Hf6VSb2 in #189 was studied in r2SCAN, where its V atomic magnetic moment μ(V) equals 0.72 μ_B. CaYCo4P4 in P4/mmm was studied in r2SCAN, where its Co atomic magnetic moment μ(Co) equals 0.80 μ_B. Within r2SCAN+U, CsCeZn2Br8 in R-3 is found to have a Ce atomic magnetic moment μ(Ce) of 1.01 μ_B. VNi3Pt4 in #139 was studied in r2SCAN, where its V atomic magnetic moment μ(V) equals -0.81 μ_B and its Pt atomic magnetic moment μ(Pt) equals 0.20 μ_B. beta′-NbRu was studied in r2SCAN, where its Nb atomic magnetic moment μ(Nb) equals 0.06 μ_B and its Ru atomic magnetic moment μ(Ru) equals 0.37 μ_B. Within r2SCAN, Sr2Ca6Pd in Fm-3m is found to have a Sr atomic magnetic moment μ(Sr) of 0.09 μ_B and a Pd atomic magnetic moment μ(Pd) of 0.04 μ_B. Rb2PaNp2Se6 in #12 was studied in r2SCAN+rVV10, where its Pa atomic magnetic moment μ(Pa) equals 1.01 μ_B and its Np atomic magnetic moment μ(Np) equals 3.73 μ_B. RbNiTc2O8 in C2/m was studied in r2SCAN+U, where its Ni atomic magnetic moment μ(Ni) equals 1.61 μ_B and its Tc atomic magnetic moment μ(Tc) equals -0.18 μ_B.